mercuric sulfate (Pmn2<sub>1</sub>), sheet, 2 layers by r2SCAN+rVV10 -> cleavage energy 0.85 J m⁻²